{"compound": "TlGaO2", "space_group": "Ima2", "system": "neutral Ga interstitial, 32-atom cell", "method": "r²SCAN", "largest displacement of a host atom [Å]": 0.993}
{"compound": "monoclinic RhLa4O7", "space_group": "#12", "system": "neutral La self-interstitial, simulation box of 36 atoms", "method": "r²SCAN", "largest displacement of a host atom [Å]": 1.819}
{"compound": "cubic InNaFr2Br6", "space_group": "#225", "system": "neutral Fr self-interstitial, simulation box of 30 atoms", "method": "r²SCAN", "largest displacement of a host atom [Å]": 0.641}
{"compound": "trigonal SnMo2WS8", "space_group": "#156", "system": "neutral O interstitial, simulation box of 36 atoms", "method": "rVV10", "largest displacement of a host atom [Å]": 0.370}